DFT results

According to r2SCAN, tetragonal Fe₂NiU (P4/mmm) has an electrons per atom (filled shells, U 6d) of 3.6, a band centre from the Fermi level (filled shells, U 6d) of -3.37 eV, an electrons per atom (filled shells, U 5f) of 3.0, a band centre from the Fermi level (filled shells, U 5f) of -1.40 eV, an electrons per atom (filled shells, Fe 3d) of 6.8 and a band centre from the Fermi level (filled shells, Fe 3d) of -2.31 eV. At the r2SCAN level, Ni2TaGa (Fm-3m) shows an electrons per atom (filled shells, Ga 4p) of 2.7 and a band centre from the Fermi level (filled shells, Ga 4p) of -4.04 eV. According to r2SCAN+U+rVV10, triclinic CuF₁₂Sb₂ (P1̄) has an electrons per atom (filled shells, F 2p) of 5.6 and a band centre from the valence band top (filled shells, F 2p) of -2.22 eV. At the r2SCAN level, monoclinic Ag₂Cu₄Y₃ (C2/m) shows an electrons per atom (filled shells, Y 4d) of 2.2, a band centre from the Fermi level (filled shells, Y 4d) of -2.22 eV, an electrons per atom (filled shells, Cu 3d) of 9.7, a band centre from the Fermi level (filled shells, Cu 3d) of -3.09 eV, an electrons per atom (filled shells, Ag 4d) of 9.8 and a band centre from the Fermi level (filled shells, Ag 4d) of -5.47 eV. At the r2SCAN+rVV10 level, Y3Bi2Sb (P-3m1) shows an electrons per atom (filled shells, Y 4d) of 1.9, an electrons per atom (filled shells, Bi 6s) of 1.6, a band centre from the Fermi level (filled shells, Bi 6s) of -10.81 eV, an electrons per atom (filled shells, Bi 6p) of 3.9, a band centre from the Fermi level (filled shells, Bi 6p) of -2.25 eV and an electrons per atom (filled shells, Sb 5s) of 1.5. According to r2SCAN, tetragonal Ca₂Ge₄Ni₃Rh (P4̄m2) has an electrons per atom (filled shells, Ge 4p) of 3.2 and a band centre from the Fermi level (filled shells, Ge 4p) of -3.43 eV. At the r2SCAN+rVV10 level, trigonal BrGaY (P3̄m1) shows an electrons per atom (filled shells, Y 4d) of 1.9, a band centre from the Fermi level (filled shells, Y 4d) of -3.11 eV, an electrons per atom (filled shells, Ga 4s) of 1.0, a band centre from the Fermi level (filled shells, Ga 4s) of -7.19 eV, an electrons per atom (filled shells, Ga 4p) of 2.4 and a band centre from the Fermi level (filled shells, Ga 4p) of -2.99 eV. At the r2SCAN level, monoclinic AuLaPt (C2/m) shows an electrons per atom (filled shells, Au 5d) of 9.6 and a band centre from the Fermi level (filled shells, Au 5d) of -4.56 eV. According to r2SCAN+rVV10, tetragonal Ca₃CdSe₄ (P4/mmm) has an electrons per atom (filled shells, Cd 4d) of 10, a band centre from the valence band top (filled shells, Cd 4d) of -7.94 eV, an electrons per atom (filled shells, Se 4p) of 5.4 and a band centre from the valence band top (filled shells, Se 4p) of -1.75 eV. According to r2SCAN, tetragonal O₆Ra₃Tl₂ (I4/mmm) has an electrons per atom (filled shells, Tl 6s) of 0.8, a band centre from the Fermi level (filled shells, Tl 6s) of -5.66 eV, an electrons per atom (filled shells, Tl 6p) of 0.9, a band centre from the Fermi level (filled shells, Tl 6p) of -3.36 eV, an electrons per atom (filled shells, O 2p) of 5.2 and a band centre from the Fermi level (filled shells, O 2p) of -1.74 eV. According to r2SCAN+U, Ba3TiTa2O9 (P-1) has an electrons per atom (filled shells, O 2p) of 5.0 and a band centre from the Fermi level (filled shells, O 2p) of -5.44 eV. According to r2SCAN+rVV10, triclinic C₁₆H₃₆Ag₂N₈O₈ (P1̄) has an electrons per atom (filled shells, N 2p) of 3.2, a band centre from the valence band top (filled shells, N 2p) of -4.20 eV, an electrons per atom (filled shells, H 1s) of 0.6 and a band centre from the valence band top (filled shells, H 1s) of -5.87 eV. According to r2SCAN, orthorhombic Ag₁₄InZn (Amm2) has an electrons per atom (filled shells, Ag 4d) of 9.9, a band centre from the Fermi level (filled shells, Ag 4d) of -4.88 eV, an electrons per atom (filled shells, Zn 3d) of 10, a band centre from the Fermi level (filled shells, Zn 3d) of -7.70 eV, an electrons per atom (filled shells, In 5s) of 1.4 and a band centre from the Fermi level (filled shells, In 5s) of -6.12 eV. According to r2SCAN, hexagonal Co₃InSn₅ (P6/mmm) has an electrons per atom (filled shells, Sn 5s) of 1.5, a band centre from the Fermi level (filled shells, Sn 5s) of -7.48 eV, an electrons per atom (filled shells, Sn 5p) of 2.6 and a band centre from the Fermi level (filled shells, Sn 5p) of -3.60 eV. At the r2SCAN level, orthorhombic Au₉Ca₃Sn₂ (Immm) shows an electrons per atom (filled shells, Au 5d) of 9.8, a band centre from the Fermi level (filled shells, Au 5d) of -4.60 eV, an electrons per atom (filled shells, Sn 5s) of 1.7, a band centre from the Fermi level (filled shells, Sn 5s) of -7.42 eV, an electrons per atom (filled shells, Sn 5p) of 3.0 and a band centre from the Fermi level (filled shells, Sn 5p) of -3.67 eV. According to r2SCAN+rVV10, triclinic Br₄H₂Pt (P1̄) has an electrons per atom (filled shells, Pt 5d) of 8.8, a band centre from the valence band top (filled shells, Pt 5d) of -1.73 eV, an electrons per atom (filled shells, H 1s) of 0.6, a band centre from the valence band top (filled shells, H 1s) of -6.03 eV, an electrons per atom (filled shells, Br 4p) of 5.2 and a band centre from the valence band top (filled shells, Br 4p) of -2.81 eV. At the r2SCAN level, tetragonal AuOY (P4/nmm) shows an electrons per atom (filled shells, Y 4d) of 1.4, a band centre from the Fermi level (filled shells, Y 4d) of -4.12 eV, an electrons per atom (filled shells, Au 5d) of 9.7, a band centre from the Fermi level (filled shells, Au 5d) of -3.76 eV, an electrons per atom (filled shells, O 2p) of 4.9 and a band centre from the Fermi level (filled shells, O 2p) of -4.11 eV. At the r2SCAN level, orthorhombic Hf₄NbTi₃ (Pmm2) shows an electrons per atom (filled shells, Hf 5d) of 3.0, a band centre from the Fermi level (filled shells, Hf 5d) of -1.77 eV, an electrons per atom (filled shells, Ti 3d) of 2.9, a band centre from the Fermi level (filled shells, Ti 3d) of -1.32 eV, an electrons per atom (filled shells, Nb 4d) of 4.4 and a band centre from the Fermi level (filled shells, Nb 4d) of -1.82 eV. According to r2SCAN+rVV10, triclinic C₃₀H₃₆Br₂N₂O₄ (P1̄) has an electrons per atom (filled shells, C 2p) of 2.8, a band centre from the valence band top (filled shells, C 2p) of -4.36 eV, an electrons per atom (filled shells, H 1s) of 0.7, a band centre from the valence band top (filled shells, H 1s) of -4.17 eV, an electrons per atom (filled shells, O 2p) of 4.6 and a band centre from the valence band top (filled shells, O 2p) of -2.98 eV. According to r2SCAN+U+rVV10, trigonal Br₁₄Mn₃Na₆ (P3) has an electrons per atom (filled shells, Mn 3d) of 5.2, a band centre from the valence band top (filled shells, Mn 3d) of -3.16 eV, an electrons per atom (filled shells, Br 4p) of 5.6 and a band centre from the valence band top (filled shells, Br 4p) of -1.47 eV. According to r2SCAN, CsZnPdF5 (Imma) has an electrons per atom (filled shells, F 2p) of 5.7 and a band centre from the valence band top (filled shells, F 2p) of -4.81 eV. According to r2SCAN, tetragonal AuCd₂LaPt (I4mm) has an electrons per atom (filled shells, Au 5d) of 9.7, a band centre from the Fermi level (filled shells, Au 5d) of -4.84 eV, an electrons per atom (filled shells, Cd 4d) of 10 and a band centre from the Fermi level (filled shells, Cd 4d) of -9.25 eV. According to r2SCAN, cubic HfMgNiRh (F4̄3m) has an electrons per atom (filled shells, Hf 5d) of 3.2, a band centre from the Fermi level (filled shells, Hf 5d) of -2.86 eV, an electrons per atom (filled shells, Ni 3d) of 8.9, a band centre from the Fermi level (filled shells, Ni 3d) of -2.09 eV, an electrons per atom (filled shells, Rh 4d) of 8.5 and a band centre from the Fermi level (filled shells, Rh 4d) of -3.06 eV. According to r2SCAN, rhombohedral AlGa₃Ni₃Pd (R3) has an electrons per atom (filled shells, Ni 3d) of 8.9, a band centre from the Fermi level (filled shells, Ni 3d) of -1.89 eV, an electrons per atom (filled shells, Pd 4d) of 9.2, a band centre from the Fermi level (filled shells, Pd 4d) of -3.95 eV, an electrons per atom (filled shells, Ga 4s) of 1.1 and a band centre from the Fermi level (filled shells, Ga 4s) of -7.04 eV. At the r2SCAN level, orthorhombic Ag₃GaLa₂ (Imm2) shows an electrons per atom (filled shells, Ga 4s) of 1.3, a band centre from the Fermi level (filled shells, Ga 4s) of -6.32 eV, an electrons per atom (filled shells, Ga 4p) of 2.4 and a band centre from the Fermi level (filled shells, Ga 4p) of -1.81 eV. At the r2SCAN level, tetragonal Ga₂In₆Sr (P4/mmm) shows an electrons per atom (filled shells, Ga 4p) of 2.4 and a band centre from the Fermi level (filled shells, Ga 4p) of -2.99 eV. At the r2SCAN level, Al2Te2O7 (C2/c) shows an electrons per atom (filled shells, O 2p) of 5.1 and a band centre from the valence band top (filled shells, O 2p) of -3.17 eV. At the r2SCAN level, orthorhombic ordered In₀.₅Ga₀.₅N (Pmc2₁) shows an electrons per atom (filled shells, In 5s) of 0.8, a band centre from the valence band top (filled shells, In 5s) of -5.72 eV, an electrons per atom (filled shells, In 5p) of 0.9, a band centre from the valence band top (filled shells, In 5p) of -3.01 eV, an electrons per atom (filled shells, Ga 4s) of 0.8 and a band centre from the valence band top (filled shells, Ga 4s) of -7.33 eV. According to r2SCAN+rVV10, monoclinic Na₂PaRb₂Se₄ (C2/m) has an electrons per atom (filled shells, Rb 4p) of 6.0, a band centre from the valence band top (filled shells, Rb 4p) of -11.94 eV, an electrons per atom (filled shells, Pa 6d) of 2.4, an electrons per atom (filled shells, Pa 5f) of 1.8, a band centre from the valence band top (filled shells, Pa 5f) of -0.91 eV and an electrons per atom (filled shells, Se 4p) of 4.9. At the r2SCAN level, orthorhombic AgCaSi₂ (Pnma) shows an electrons per atom (filled shells, Ag 4d) of 9.8, a band centre from the Fermi level (filled shells, Ag 4d) of -5.54 eV, an electrons per atom (filled shells, Si 3p) of 3.4 and a band centre from the Fermi level (filled shells, Si 3p) of -3.38 eV. At the r2SCAN+rVV10 level, hexagonal Ba₂Mn₂OSb₂ (P6₃/mmc) shows an electrons per atom (filled shells, Ba 5p) of 6.0, a band centre from the valence band top (filled shells, Ba 5p) of -12.95 eV, an electrons per atom (filled shells, Mn 3d) of 5.4, a band centre from the valence band top (filled shells, Mn 3d) of -2.87 eV, an electrons per atom (filled shells, Sb 5s) of 1.7 and a band centre from the valence band top (filled shells, Sb 5s) of -8.48 eV. At the r2SCAN level, orthorhombic Mg₃O₈V₂ (Cmce) shows an electrons per atom (filled shells, V 3d) of 2.9, a band centre from the valence band top (filled shells, V 3d) of -3.10 eV, an electrons per atom (filled shells, O 2p) of 5.0 and a band centre from the valence band top (filled shells, O 2p) of -2.07 eV.